Calculated properties

r2SCAN+SOC gives HfNbPd₄ (space group Pmmm) a volume of the unit cell (Z = 1) of 98.06 Å³.
rev-vdW-DF2 gives PbSnTe2 (space group P-1) a unit-cell volume (Z = 4) of 527.4 Å³.
PET-MAD-S 1.6+D3(BJ) (machine-learned potential) gives GaScIn2N4 (space group P1) a conventional cell volume of 225.4 Å³ and a number of formula units Z of 2.
DFT-r2SCAN predicts that La₅PdSn₂ (space group Pbam) has a cell volume of 520.8 Å³ and a number of formula units Z of 2.
DFT-PBE gives tungsten mononitride (space group P6₃mc) a unit cell volume of 47.63 Å³, a number of formula units Z of 2 and a volume per atom of 11.91 Å³.
MACE-MPA-0 (machine-learned potential) gives Na₃LiNb₄N₈ (space group R3̄m) a unit cell volume (hexagonal axes) of 577.5 Å³ and a number of atoms in the cell of 48.
DFT-r2SCAN predicts that Sc3GeTe (space group P4/nmm) has a unit cell volume (Z = 2) of 224.6 Å³ and a volume per atom of 22.46 Å³.
DFT-r2SCAN predicts that Sn₆As₄OS (space group Cm) has a cell volume of 569.8 Å³ and a number of formula units Z of 2.